DFT results

Mg2CrTaN4 in No. 10; BEEF-vdW; maximum site-projected spin moment 2.500 μB
β-Ge3N4 in No. 176, Be_Ge defect, 1 out of 18; r2SCAN meta-GGA; maximum site-projected spin moment 0.573 μB
VSn3S7Se in P3m1; HSE06 hybrid DFT; maximum site-projected spin moment 1.254 μB
MnPt2Se6 in No. 12, opposite spins on successive (010) layers; HSE06 hybrid DFT; maximum site-projected spin moment 3.712 μB
K4NiO4 in No. 12, lattice fixed to that of Rb4NiO4; HSE06 hybrid DFT; maximum site-projected spin moment 1.033 μB
cubic MnZrF6 in Fm-3m, +0.5% biaxial strain in the (001) plane; r2SCAN+rVV10; maximum site-projected spin moment 4.430 μB; strain energy per atom 0.541 meV atom⁻¹; direction-averaged in-plane stress σ_ip (positive for tension) 0.981 GPa
C10H24Cu2N4O8 in No. 2; DFT-LDA (remark: not the ground state); maximum site-projected spin moment 0.000 μB
MoBiF6 in No. 148; WC; maximum site-projected spin moment 1.673 μB
InCrS3, freestanding sheet; r2SCAN+rVV10; maximum site-projected spin moment 2.926 μB
Nd2MnIr4As3 in No. 115; DFT (PBEsol); maximum site-projected spin moment 3.167 μB
HfZrMoTiO8 in No. 16, -0.8% axial strain in the [010] direction; HSE06 hybrid DFT; maximum site-projected spin moment 1.229 μB; strain energy per atom 0.695 meV atom⁻¹; stress along the uniaxial loading direction (positive for tension) -2.700 GPa
CaCrF5 in No. 71; HSE06 hybrid DFT; maximum site-projected spin moment 2.852 μB
Cd2CrAlO5 in No. 46; PBE+U; maximum site-projected spin moment 2.910 μB
YbFe2 in No. 194, (10-10) surface, 8.6-Å-thick slab; DFT (PBEsol); maximum site-projected spin moment 2.252 μB
C7H7Cl2CuN7 in No. 2; r2SCAN meta-GGA; maximum site-projected spin moment 0.596 μB
Ag2CoI4 in P-42m, spins parallel; PBEsol+SOC; maximum site-projected spin moment 2.259 μB; largest magnitude of the atomic orbital moment μ_L 0.233 μB